DFT results

Task: estimate the r²SCAN result for LaScZn17 (R3m, rhombohedral).
Answer: interband contribution to ε2 at 0.5 eV 91, interband contribution to ε2 at 0.75 eV 65, interband contribution to ε2 at 1 eV 43, interband contribution to ε2 at 1.25 eV 33, interband contribution to ε2 at 1.5 eV 34 and interband contribution to ε2 at 2 eV 34

Task: estimate the r²SCAN result for HfZr2IrAg2Al3 (Amm2, orthorhombic).
Answer: interband contribution to ε2 at 0.5 eV 46, interband contribution to ε2 at 0.75 eV 31, interband contribution to ε2 at 1 eV 30, interband contribution to ε2 at 1.25 eV 28, interband contribution to ε2 at 1.5 eV 24 and interband contribution to ε2 at 2 eV 15

Q: What does r2SCAN+rVV10 give for BaNbS4 (C2/c, monoclinic)?
A: The interband contribution to ε2 at 0.5 eV is 1.8, the interband contribution to ε2 at 0.75 eV is 0.41, the interband contribution to ε2 at 1 eV is 0.16, the interband contribution to ε2 at 1.25 eV is 3.3, the interband contribution to ε2 at 1.5 eV is 5.6 and the interband contribution to ε2 at 2 eV is 3.1.

Q: What does r²SCAN give for CaSc2Ni2 (P4/mbm, tetragonal)?
A: The interband contribution to ε2 at 3 eV is 12 and the interband contribution to ε2 at 5 eV is 5.4.

Task: estimate the r²SCAN result for Ca8PdAu2 (C2/m, monoclinic).
Answer: interband contribution to ε2 at 3 eV 2.1 and interband contribution to ε2 at 5 eV 3.1

Q: What does r²SCAN give for ZrCrAl5 (P4/mmm)?
A: The interband contribution to ε2 at 3 eV is 15 and the interband contribution to ε2 at 5 eV is 12.

Task: estimate the r²SCAN result for LaY2GaC (P4/mmm, tetragonal).
Answer: interband contribution to ε2 at 0.5 eV 25, interband contribution to ε2 at 0.75 eV 20, interband contribution to ε2 at 1 eV 17, interband contribution to ε2 at 1.25 eV 19, interband contribution to ε2 at 1.5 eV 22 and interband contribution to ε2 at 2 eV 18

Task: estimate the r²SCAN result for Sc6AsSe5 (C2/m).
Answer: interband contribution to ε2 at 3 eV 3.2 and interband contribution to ε2 at 5 eV 9.0

Q: What does r²SCAN give for Th5Pb3 (P63/mcm, hexagonal)?
A: The interband contribution to ε2 at 3 eV is 13 and the interband contribution to ε2 at 5 eV is 9.0.

Q: What does r2SCAN+rVV10 give for La5ScSe6 (C2/m, monoclinic)?
A: The interband contribution to ε2 at 0.5 eV is 21, the interband contribution to ε2 at 0.75 eV is 6.7, the interband contribution to ε2 at 1 eV is 3.6, the interband contribution to ε2 at 1.25 eV is 3.2, the interband contribution to ε2 at 1.5 eV is 2.7 and the interband contribution to ε2 at 2 eV is 2.3.

Q: What does r²SCAN give for Y2NiRhB2N2 (P-4m2, tetragonal)?
A: The interband contribution to ε2 at 0.5 eV is 12, the interband contribution to ε2 at 0.75 eV is 24, the interband contribution to ε2 at 1 eV is 23, the interband contribution to ε2 at 1.25 eV is 14, the interband contribution to ε2 at 1.5 eV is 9.3 and the interband contribution to ε2 at 2 eV is 6.9.

Q: What does r²SCAN give for FePdPtAu (P4mm, tetragonal)?
A: The interband contribution to ε2 at 3 eV is 13 and the interband contribution to ε2 at 5 eV is 5.4.

Task: estimate the r2SCAN+rVV10 result for La6SbAs2S3 (C2/m).
Answer: interband contribution to ε2 at 0.5 eV 14, interband contribution to ε2 at 0.75 eV 3.9, interband contribution to ε2 at 1 eV 1.8, interband contribution to ε2 at 1.25 eV 1.0, interband contribution to ε2 at 1.5 eV 0.81 and interband contribution to ε2 at 2 eV 3.1

Q: What does r²SCAN give for Sc3Pd2Zn7 (R-3m, rhombohedral)?
A: The interband contribution to ε2 at 0.5 eV is 117, the interband contribution to ε2 at 0.75 eV is 60, the interband contribution to ε2 at 1 eV is 34, the interband contribution to ε2 at 1.25 eV is 18, the interband contribution to ε2 at 1.5 eV is 12 and the interband contribution to ε2 at 2 eV is 7.6.

Task: estimate the r²SCAN result for Li2IrPdN (P4/mmm, tetragonal).
Answer: interband contribution to ε2 at 0.5 eV 12, interband contribution to ε2 at 0.75 eV 14, interband contribution to ε2 at 1 eV 15, interband contribution to ε2 at 1.25 eV 16, interband contribution to ε2 at 1.5 eV 17 and interband contribution to ε2 at 2 eV 22

Q: What does r2SCAN+rVV10 give for BaBi5 (Immm)?
A: The interband contribution to ε2 at 3 eV is 10 and the interband contribution to ε2 at 5 eV is 5.0.

Q: What does r²SCAN give for TiCoNiSn (F-43m, cubic)?
A: The interband contribution to ε2 at 0.5 eV is 43, the interband contribution to ε2 at 0.75 eV is 63, the interband contribution to ε2 at 1 eV is 34, the interband contribution to ε2 at 1.25 eV is 24, the interband contribution to ε2 at 1.5 eV is 20 and the interband contribution to ε2 at 2 eV is 13.

Q: What does r²SCAN give for Ba2AuSi3 (Fmmm, orthorhombic)?
A: The interband contribution to ε2 at 0.5 eV is 10, the interband contribution to ε2 at 0.75 eV is 26, the interband contribution to ε2 at 1 eV is 15, the interband contribution to ε2 at 1.25 eV is 12, the interband contribution to ε2 at 1.5 eV is 14 and the interband contribution to ε2 at 2 eV is 14.

Task: estimate the r²SCAN result for La2Pd3Al9 (Cmcm, orthorhombic).
Answer: interband contribution to ε2 at 0.5 eV 32, interband contribution to ε2 at 0.75 eV 28, interband contribution to ε2 at 1 eV 30, interband contribution to ε2 at 1.25 eV 33, interband contribution to ε2 at 1.5 eV 32 and interband contribution to ε2 at 2 eV 27

Q: What does r²SCAN give for Ag3SeF2 (Immm, orthorhombic)?
A: The interband contribution to ε2 at 3 eV is 3.4 and the interband contribution to ε2 at 5 eV is 4.8.

Task: estimate the r²SCAN result for Y2Ni4Zn5 (Fmmm).
Answer: interband contribution to ε2 at 3 eV 13 and interband contribution to ε2 at 5 eV 5.3

Q: What does r²SCAN give for BaMg2Ga2 (I4/mmm, tetragonal)?
A: The interband contribution to ε2 at 0.5 eV is 23, the interband contribution to ε2 at 0.75 eV is 16, the interband contribution to ε2 at 1 eV is 18, the interband contribution to ε2 at 1.25 eV is 18, the interband contribution to ε2 at 1.5 eV is 18 and the interband contribution to ε2 at 2 eV is 17.

Q: What does r²SCAN give for MoPt3Si4 (Pnma, orthorhombic)?
A: The interband contribution to ε2 at 0.5 eV is 39, the interband contribution to ε2 at 0.75 eV is 26, the interband contribution to ε2 at 1 eV is 16, the interband contribution to ε2 at 1.25 eV is 10, the interband contribution to ε2 at 1.5 eV is 11 and the interband contribution to ε2 at 2 eV is 15.

Task: estimate the r²SCAN result for V8Cr2Ir (C2/m, monoclinic).
Answer: interband contribution to ε2 at 3 eV 28 and interband contribution to ε2 at 5 eV 9.0

Q: What does r2SCAN+rVV10 give for Sr3La3MgTe8 (R-3m, rhombohedral)?
A: The interband contribution to ε2 at 3 eV is 6.1 and the interband contribution to ε2 at 5 eV is 7.3.

Task: estimate the r²SCAN result for CaRhBi (Pnma, orthorhombic).
Answer: interband contribution to ε2 at 3 eV 9.5 and interband contribution to ε2 at 5 eV 7.1

Task: estimate the r²SCAN result for Mg4IrIn3 (P4/mmm).
Answer: interband contribution to ε2 at 3 eV 9.5 and interband contribution to ε2 at 5 eV 2.9

Q: What does r²SCAN give for Sr2Zn3Ga5 (P-4m2, tetragonal)?
A: The interband contribution to ε2 at 0.5 eV is 61, the interband contribution to ε2 at 0.75 eV is 34, the interband contribution to ε2 at 1 eV is 25, the interband contribution to ε2 at 1.25 eV is 18, the interband contribution to ε2 at 1.5 eV is 14 and the interband contribution to ε2 at 2 eV is 22.

Task: estimate the r²SCAN result for Ta15Ru (Pm-3m, cubic).
Answer: interband contribution to ε2 at 0.5 eV 74, interband contribution to ε2 at 0.75 eV 27, interband contribution to ε2 at 1 eV 15, interband contribution to ε2 at 1.25 eV 13, interband contribution to ε2 at 1.5 eV 14 and interband contribution to ε2 at 2 eV 14

Q: What does r2SCAN+rVV10 give for HfTe2 (hafnium ditelluride) (R-3m, rhombohedral)?
A: The interband contribution to ε2 at 3 eV is 3.8 and the interband contribution to ε2 at 5 eV is 9.5.

Q: What does r²SCAN give for Hf2MoZn (P4/mmm, tetragonal)?
A: The interband contribution to ε2 at 0.5 eV is 75, the interband contribution to ε2 at 0.75 eV is 34, the interband contribution to ε2 at 1 eV is 20, the interband contribution to ε2 at 1.25 eV is 17, the interband contribution to ε2 at 1.5 eV is 14 and the interband contribution to ε2 at 2 eV is 15.

Task: estimate the r²SCAN result for PdAgAu4 (C2/m).
Answer: interband contribution to ε2 at 0.5 eV 55, interband contribution to ε2 at 0.75 eV 25, interband contribution to ε2 at 1 eV 11, interband contribution to ε2 at 1.25 eV 9.2, interband contribution to ε2 at 1.5 eV 10 and interband contribution to ε2 at 2 eV 11